DFT (r2SCAN) predicts that Mg2PdGa3 (space group Pmm2) has an E above hull of 50 meV/atom, a cohesive energy of 3.01 eV per atom, a DOS at EF of 0.30 per eV per atom, a γ_band of 4.26 mJ/(mol K²) and a crystal density of 5.79 g cm⁻³. r2SCAN+U predicts that BaNp6F25 (space group R-3m, no. 166) has an E above hull of 0.0 meV/atom, a DOS at EF of 0.34 per eV per atom, a γ_band of 25.6 mJ/(mol K²), a crystal density of 7.24 g cm⁻³ and a D(EF) with spin-orbit interaction of 0.36 per eV per atom. DFT (r2SCAN) gives Hf2Ti4Au3C3 (space group C2/c, no. 15) an E above hull of 34 meV/atom, a cohesive energy of 6.15 eV per atom, a DOS at EF of 0.60 per eV per atom, a γ_band of 17.0 mJ/(mol K²), a crystal density of 11.16 g cm⁻³ and a formation energy with SOC of -0.791 eV per atom. DFT (r2SCAN) predicts that Ca2Ag5Ga2 (space group P4/mmm, no. 123) has an E above hull of 81 meV/atom, a cohesive energy of 2.92 eV per atom, a DOS at EF of 0.45 per eV per atom, a γ_band of 9.54 mJ/(mol K²) and a crystal density of 6.83 g cm⁻³. DFT (r2SCAN) gives Pd5GaBi (space group P4/mmm) an E above hull of 33 meV/atom, a cohesive energy of 4.04 eV per atom, a DOS at EF of 0.19 per eV per atom, a γ_band of 3.15 mJ/(mol K²), a crystal density of 11.22 g cm⁻³ and a formation energy with SOC of -0.356 eV per atom. DFT (r2SCAN) gives VRh5In4 (space group P4/mmm, no. 123) an E above hull of 25 meV/atom, a cohesive energy of 4.62 eV per atom, a DOS at EF of 0.54 per eV per atom, a γ_band of 12.7 mJ/(mol K²) and a crystal density of 10.65 g cm⁻³. DFT (r2SCAN) gives Ca2LaPdPt2Sn3 (space group Amm2, no. 38) an E above hull of 30 meV/atom, a cohesive energy of 4.68 eV per atom, a DOS at EF of 0.50 per eV per atom, a γ_band of 10.62 mJ/(mol K²), a crystal density of 8.69 g cm⁻³ and a formation energy with SOC of -0.956 eV per atom. DFT (r2SCAN) predicts that Sc2MgGa (space group Fm-3m, no. 225) has an E above hull of 47 meV/atom, a cohesive energy of 3.52 eV per atom, a DOS at EF of 0.65 per eV per atom, a γ_band of 6.12 mJ/(mol K²) and a crystal density of 3.78 g cm⁻³. DFT (r2SCAN) gives Y3Co7B2 (space group R-3m, no. 166) an E above hull of 76 meV/atom, a cohesive energy of 5.04 eV per atom, a DOS at EF of 0.34 per eV per atom, a γ_band of 9.6 mJ/(mol K²) and a crystal density of 7.34 g cm⁻³. DFT (r2SCAN) gives Mg2Au4Al3 (space group Cmce) an E above hull of 64 meV/atom, a cohesive energy of 3.57 eV per atom, a DOS at EF of 0.29 per eV per atom, a γ_band of 6.12 mJ/(mol K²), a crystal density of 9.48 g cm⁻³ and a formation energy with SOC of -0.499 eV per atom. DFT (r2SCAN) gives ordered MgGa3.75Al0.25 (space group P4/mmm, no. 123) an E above hull of 88 meV/atom, a cohesive energy of 2.66 eV per atom, a DOS at EF of 0.36 per eV per atom, a γ_band of 4.25 mJ/(mol K²) and a crystal density of 5.49 g cm⁻³. DFT (r2SCAN) predicts that Y3IrAg (space group Fmmm, no. 69) has an E above hull of 59 meV/atom, a cohesive energy of 5.00 eV per atom, a DOS at EF of 0.65 per eV per atom, a γ_band of 7.70 mJ/(mol K²), a crystal density of 7.69 g cm⁻³ and a formation energy with SOC of -0.525 eV per atom. DFT (r2SCAN) gives Rh2Ta9S6 (space group P-62m, no. 189) an E above hull of 42 meV/atom, a cohesive energy of 6.73 eV per atom, a DOS at EF of 0.38 per eV per atom, a γ_band of 15.3 mJ/(mol K²), a crystal density of 10.67 g cm⁻³ and a formation energy with SOC of -0.833 eV per atom. DFT (r2SCAN) gives Sr6RhZn2 (space group P21/c) an E above hull of 71 meV/atom, a cohesive energy of 2.27 eV per atom, a DOS at EF of 0.72 per eV per atom, a γ_band of 15.21 mJ/(mol K²) and a crystal density of 3.59 g cm⁻³. DFT (r2SCAN) gives Sr2PtAl7 (space group P-4m2, no. 115) an E above hull of 87 meV/atom, a cohesive energy of 3.89 eV per atom, a DOS at EF of 0.34 per eV per atom, a γ_band of 8.0 mJ/(mol K²), a crystal density of 4.38 g cm⁻³ and a formation energy with SOC of -0.440 eV per atom. DFT (r2SCAN) gives Ca2PdCu (space group P21/m, no. 11) an E above hull of 8 meV/atom, a cohesive energy of 3.47 eV per atom, a DOS at EF of 0.37 per eV per atom, a γ_band of 3.48 mJ/(mol K²) and a crystal density of 4.42 g cm⁻³. DFT (r2SCAN) gives LaRh6Ge3Si (space group P-6m2, no. 187) an E above hull of 0.0 meV/atom, a cohesive energy of 5.68 eV per atom, a DOS at EF of 0.35 per eV per atom, a γ_band of 9.0 mJ/(mol K²) and a crystal density of 9.79 g cm⁻³. DFT (r2SCAN) gives Ca2IrGe2 (space group P4/mbm, no. 127) an E above hull of 55 meV/atom, a cohesive energy of 4.51 eV per atom, a DOS at EF of 0.31 per eV per atom, a γ_band of 3.70 mJ/(mol K²), a crystal density of 6.84 g cm⁻³ and a formation energy with SOC of -0.696 eV per atom. DFT (r2SCAN) gives Ca6Pd2AuN (space group P21/c, no. 14) an E above hull of 81 meV/atom, a cohesive energy of 3.56 eV per atom, a DOS at EF of 0.44 per eV per atom, a γ_band of 10.5 mJ/(mol K²), a crystal density of 4.42 g cm⁻³ and a formation energy with SOC of -0.670 eV per atom. DFT (r2SCAN) predicts that V12AuGa3 (space group Pmmm, no. 47) has an E above hull of 20 meV/atom, a cohesive energy of 4.47 eV per atom, a DOS at EF of 0.95 per eV per atom, a γ_band of 35.8 mJ/(mol K²), a crystal density of 7.54 g cm⁻³ and a formation energy with SOC of -0.229 eV per atom. DFT (r2SCAN) predicts that Zr2Ru5InSi2 (space group P4/mbm) has an E above hull of 0.0 meV/atom, a cohesive energy of 6.14 eV per atom, a DOS at EF of 0.38 per eV per atom, a γ_band of 8.9 mJ/(mol K²) and a crystal density of 9.12 g cm⁻³. DFT (r2SCAN) gives Sr2BeP2 (space group Cmc21, no. 36) an E above hull of 41 meV/atom, a cohesive energy of 3.90 eV per atom, a DOS at EF of 0.03 per eV per atom, a γ_band of 0.40 mJ/(mol K²) and a crystal density of 3.30 g cm⁻³. DFT (r2SCAN) predicts that Li5UO6 (space group C2/m, no. 12) has an E above hull of 70 meV/atom, a cohesive energy of 4.98 eV per atom, a DOS at EF of 0.42 per eV per atom, a γ_band of 11.8 mJ/(mol K²), a crystal density of 5.33 g cm⁻³ and a formation energy with SOC of -2.495 eV per atom. r2SCAN+U gives SrLa3Co2Ti2O12 (space group C222, no. 21) an E above hull of 44 meV/atom, a DOS at EF of 0.25 per eV per atom, a γ_band of 11.8 mJ/(mol K²) and a crystal density of 6.27 g cm⁻³.